DFT results

trigonal Pt2ZnIn2 (space group P-3m1); DFT (r2SCAN); bulk elastic modulus 134 GPa
CdIn2SnAs4 (space group I-42m); HSEsol; E_form -0.26 eV/atom
trigonal InGaB2N4 (space group P3m1); MACE-MPA-0 (machine-learned potential); polycrystalline shear modulus in the Voigt-Reuss-Hill approximation 68.67 GPa; Young's modulus (Voigt–Reuss–Hill average) 186.5 GPa; elastic stiffness constant C11 307.5 GPa; elastic stiffness constant C12 146.4 GPa; elastic stiffness constant C13 143.6 GPa; elastic stiffness constant C33 536.3 GPa
rhombohedral Re6Se7I4 (space group R3c), iodine-site tellurium, 6a site (0, 0, 0.14), in equilibrium with the host's decomposition products; r²SCAN+rVV10 with HSE06 band edges (remark: further charges may be stable); ΔEf(q = 0) with the Fermi energy at the VBM 0.23 eV; ΔEf(q = -1) with the Fermi energy at the VBM 0.97 eV
LaScAl2O6 (space group P4/mmm); SevenNet-0 (machine-learned potential); softest optical mode frequency at q = 0 (negative if unstable) -241.7 cm⁻¹
2H-niobium diselenide (space group P63/mmc); r²SCAN+rVV10; imaginary dielectric function ε2 (interband only) at 0.5 eV 0.08; imaginary dielectric function ε2 (interband only) at 0.75 eV 2.0; imaginary dielectric function ε2 (interband only) at 1 eV 3.8; imaginary dielectric function ε2 (interband only) at 1.25 eV 4.2; imaginary dielectric function ε2 (interband only) at 1.5 eV 8.8; imaginary dielectric function ε2 (interband only) at 2 eV 5.6
orthorhombic Ni6Pt5Ge (space group Immm); DFT (r2SCAN); distance between the nearest nickel and platinum atoms 2.58 angstrom; distance between the nearest platinum and germanium atoms 2.58 angstrom
2H delafossite copper aluminum oxide, copper-site magnesium; r²SCAN with HSE06 band edges; ZPL position for hole capture by a center of charge 0 2.58 eV; E_rel (h⁺ capture at q = 0) 0.32 eV; average phonon energy for hole capture in charge state 0 87 meV; lower-bound Huang-Rhys factor for capture of a hole by the defect with charge 0 3.7; classical hole capture barrier (q = 0) 4.01 eV; luminescence band maximum for radiative capture of a hole by the defect with charge 0 2.26 eV
monoclinic Li(NH3)B3H8 (space group Cc), electrons as charge carriers; r²SCAN + SOC; maximum PF/τ at 300 K 12 ×10¹⁰ W/(m K² s); maximum PF/τ at 600 K 26 ×10¹⁰ W/(m K² s); maximum PF/τ at 900 K 32 ×10¹⁰ W/(m K² s)
tetragonal TiTaWRu (space group P4mm); DFT (r2SCAN); number of 3d electrons per titanium atom in filled states 2.8; barycentre of the filled part of the Ti 3d band referenced to the Fermi energy -1.90 eV; number of 5d electrons per tantalum atom in filled states 3.9; barycentre of the filled part of the Ta 5d band referenced to the Fermi energy -2.81 eV; number of 5d electrons per tungsten atom in filled states 5.1; barycentre of the filled part of the W 5d band referenced to the Fermi energy -2.13 eV
Pb2AlNbO6 (space group Fm-3m); DFT-PBEsol; elastic stiffness constant C44 107.5 GPa; νH 0.280; speed of sound (longitudinal, polycrystalline) 5.980 km/s; transverse wave speed cT in a polycrystalline solid 3.305 km/s; Debye temperature ΘD from the average sound velocity 479.2 K
orthorhombic Si2N2O (disilicon dinitride oxide) (space group Cmc21), silicon-site aluminum next to the hydrogen interstitial; DFT (r2SCAN); (0/2-) charge transition level above the VBM 4.04 eV